Computed values

r2SCAN meta-GGA predicts that HgAu2SiS4 (I-42m) has a total magnetic moment per formula unit of 0.00 μB.